Simulation summary

r²SCAN+rVV10 gives GeSbCl (space group P2/m) an electrons per atom (filled shells, Ge 4s) of 1.4, a band centre from the valence band top (filled shells, Ge 4s) of -8.63 eV, an electrons per atom (filled shells, Ge 4p) of 2.4, an electrons per atom (filled shells, Sb 5s) of 1.8, a band centre from the valence band top (filled shells, Sb 5s) of -8.23 eV and an electrons per atom (filled shells, Sb 5p) of 3.0.
r²SCAN+rVV10 gives Na2AcScTe4 (sodium actinium scandium telluride) (space group P2/m) an electrons per atom (filled shells, Sc 3d) of 1.6, a band centre from the valence band top (filled shells, Sc 3d) of -1.76 eV, an electrons per atom (filled shells, Ac 6d) of 2.0, an electrons per atom (filled shells, Ac 5f) of 0.5, a band centre from the valence band top (filled shells, Ac 5f) of -2.33 eV and an electrons per atom (filled shells, Te 5s) of 1.7.
r²SCAN gives the Ba-In-Sn compound Ba3InSn8 (space group P3m1) an electrons per atom (filled shells, Ba 5p) of 6.0, a band centre from the Fermi level (filled shells, Ba 5p) of -14.32 eV, an electrons per atom (filled shells, In 5s) of 1.7, a band centre from the Fermi level (filled shells, In 5s) of -4.46 eV, an electrons per atom (filled shells, In 5p) of 1.6 and a band centre from the Fermi level (filled shells, In 5p) of -2.84 eV.
r²SCAN+rVV10 predicts that Cs8Au3HBr4 (space group R-3m) has an electrons per atom (filled shells, Cs 5p) of 6.0, a band centre from the valence band top (filled shells, Cs 5p) of -8.15 eV, an electrons per atom (filled shells, Au 5d) of 10, a band centre from the valence band top (filled shells, Au 5d) of -1.98 eV, an electrons per atom (filled shells, H 1s) of 1.6 and a band centre from the valence band top (filled shells, H 1s) of -0.05 eV.
r²SCAN gives RbKCdH4 (rubidium potassium cadmium hydride) (space group Cmcm) an electrons per atom (filled shells, H 1s) of 1.6 and a band centre from the valence band top (filled shells, H 1s) of -1.39 eV.
r²SCAN predicts that Sr3RhGe3 (strontium rhodium germanide) (space group Cmcm) has an electrons per atom (filled shells, Rh 4d) of 8.5, a band centre from the Fermi level (filled shells, Rh 4d) of -2.03 eV, an electrons per atom (filled shells, Ge 4s) of 1.6, a band centre from the Fermi level (filled shells, Ge 4s) of -8.17 eV, an electrons per atom (filled shells, Ge 4p) of 3.4 and a band centre from the Fermi level (filled shells, Ge 4p) of -2.04 eV.
r²SCAN+rVV10 gives RbBeScSe3 (space group Cmcm) an electrons per atom (filled shells, Rb 4p) of 6.0, a band centre from the valence band top (filled shells, Rb 4p) of -10.74 eV, an electrons per atom (filled shells, Sc 3d) of 1.6, an electrons per atom (filled shells, Se 4p) of 4.7 and a band centre from the valence band top (filled shells, Se 4p) of -2.23 eV.
r²SCAN+rVV10 gives K4AuOBr (space group Cmcm) an electrons per atom (filled shells, Br 4p) of 5.7 and a band centre from the valence band top (filled shells, Br 4p) of -3.85 eV.
r²SCAN gives Nb4GaSiC2 (space group P-6m2) an electrons per atom (filled shells, Nb 4d) of 4.1, a band centre from the Fermi level (filled shells, Nb 4d) of -3.28 eV, an electrons per atom (filled shells, Ga 4s) of 1.1, a band centre from the Fermi level (filled shells, Ga 4s) of -6.43 eV, an electrons per atom (filled shells, Ga 4p) of 2.1 and a band centre from the Fermi level (filled shells, Ga 4p) of -2.85 eV.
r²SCAN gives Nb4SnC2P (space group P-6m2) an electrons per atom (filled shells, Nb 4d) of 4.1, a band centre from the Fermi level (filled shells, Nb 4d) of -3.55 eV, an electrons per atom (filled shells, Sn 5s) of 1.4, a band centre from the Fermi level (filled shells, Sn 5s) of -7.96 eV, an electrons per atom (filled shells, Sn 5p) of 2.7 and a band centre from the Fermi level (filled shells, Sn 5p) of -3.62 eV.
r²SCAN predicts that In4Sn4Bi (space group I4/mmm) has an electrons per atom (filled shells, In 5s) of 1.4, a band centre from the Fermi level (filled shells, In 5s) of -4.43 eV, an electrons per atom (filled shells, In 5p) of 1.6, a band centre from the Fermi level (filled shells, In 5p) of -4.05 eV, an electrons per atom (filled shells, Sn 5s) of 1.7 and a band centre from the Fermi level (filled shells, Sn 5s) of -6.49 eV.
r²SCAN gives CoPdZn2 (space group P4/mmm) an electrons per atom (filled shells, Co 3d) of 7.9, a band centre from the Fermi level (filled shells, Co 3d) of -2.43 eV, an electrons per atom (filled shells, Pd 4d) of 9.5, a band centre from the Fermi level (filled shells, Pd 4d) of -3.37 eV, an electrons per atom (filled shells, Zn 3d) of 10 and a band centre from the Fermi level (filled shells, Zn 3d) of -7.53 eV.
r²SCAN predicts that the V-Co-Sn compound V12CoSn3 (space group Pmmm) has an electrons per atom (filled shells, Sn 5p) of 3.3 and a band centre from the Fermi level (filled shells, Sn 5p) of -3.51 eV.
r²SCAN gives Ba2Ge2Si (space group C2/m) an electrons per atom (filled shells, Ba 5p) of 6.0, a band centre from the Fermi level (filled shells, Ba 5p) of -13.79 eV, an electrons per atom (filled shells, Ge 4s) of 1.6, a band centre from the Fermi level (filled shells, Ge 4s) of -8.20 eV, an electrons per atom (filled shells, Ge 4p) of 3.4 and a band centre from the Fermi level (filled shells, Ge 4p) of -2.21 eV.
r²SCAN predicts that Ba4Zn3Si (space group Pmm2) has an electrons per atom (filled shells, Ba 5p) of 6.0, a band centre from the Fermi level (filled shells, Ba 5p) of -14.33 eV, an electrons per atom (filled shells, Zn 3d) of 10, a band centre from the Fermi level (filled shells, Zn 3d) of -7.32 eV, an electrons per atom (filled shells, Si 3p) of 4.2 and a band centre from the Fermi level (filled shells, Si 3p) of -1.97 eV.
r²SCAN+rVV10 predicts that C15H10ClNO4S (space group P-1) has an electrons per atom (filled shells, C 2p) of 2.7, a band centre from the valence band top (filled shells, C 2p) of -5.00 eV, an electrons per atom (filled shells, H 1s) of 0.6, a band centre from the valence band top (filled shells, H 1s) of -6.16 eV, an electrons per atom (filled shells, O 2p) of 4.7 and a band centre from the valence band top (filled shells, O 2p) of -4.28 eV.
r²SCAN gives LuTiO3Br (space group C2/m) an electrons per atom (filled shells, O 2p) of 4.9, a band centre from the valence band top (filled shells, O 2p) of -2.51 eV, an electrons per atom (filled shells, Br 4p) of 5.4 and a band centre from the valence band top (filled shells, Br 4p) of -1.45 eV.
r²SCAN gives Ca3RhAu2 (space group Pnma) an electrons per atom (filled shells, Rh 4d) of 9.0, a band centre from the Fermi level (filled shells, Rh 4d) of -1.71 eV, an electrons per atom (filled shells, Au 5d) of 9.8 and a band centre from the Fermi level (filled shells, Au 5d) of -4.74 eV.
r²SCAN predicts that the Zr-Zn-Bi compound Zr10Zn3Bi3 (space group P-62m) has an electrons per atom (filled shells, Bi 6p) of 3.6 and a band centre from the Fermi level (filled shells, Bi 6p) of -3.59 eV.
r²SCAN+rVV10 predicts that the Ba-Zn-Bi compound Ba4ZnBi4 (space group P42/nmc) has an electrons per atom (filled shells, Bi 6p) of 4.6 and a band centre from the Fermi level (filled shells, Bi 6p) of -0.94 eV.
r²SCAN gives CoSbTe (space group P2/m) an electrons per atom (filled shells, Te 5s) of 1.8, a band centre from the Fermi level (filled shells, Te 5s) of -12.21 eV, an electrons per atom (filled shells, Te 5p) of 4.1 and a band centre from the Fermi level (filled shells, Te 5p) of -4.12 eV.
r²SCAN gives the V-Cr-Co-Ga compound V2CrCo3Ga2 (space group Pn-3m) an electrons per atom (filled shells, V 3d) of 3.9, a band centre from the Fermi level (filled shells, V 3d) of -2.22 eV, an electrons per atom (filled shells, Cr 3d) of 5.2, a band centre from the Fermi level (filled shells, Cr 3d) of -2.05 eV, an electrons per atom (filled shells, Co 3d) of 7.9 and a band centre from the Fermi level (filled shells, Co 3d) of -2.10 eV.
r²SCAN predicts that the Zr-Nb-Sn compound ZrNbSn (space group I4/mmm) has an electrons per atom (filled shells, Zr 4d) of 3.1, a band centre from the Fermi level (filled shells, Zr 4d) of -1.67 eV, an electrons per atom (filled shells, Nb 4d) of 4.3, a band centre from the Fermi level (filled shells, Nb 4d) of -1.77 eV, an electrons per atom (filled shells, Sn 5s) of 1.3 and a band centre from the Fermi level (filled shells, Sn 5s) of -8.04 eV.
r²SCAN+rVV10 predicts that Ca5Te4S (space group Immm) has an electrons per atom (filled shells, Te 5s) of 1.8, a band centre from the valence band top (filled shells, Te 5s) of -10.21 eV, an electrons per atom (filled shells, Te 5p) of 5.4, a band centre from the valence band top (filled shells, Te 5p) of -1.75 eV, an electrons per atom (filled shells, S 3p) of 5.4 and a band centre from the valence band top (filled shells, S 3p) of -2.27 eV.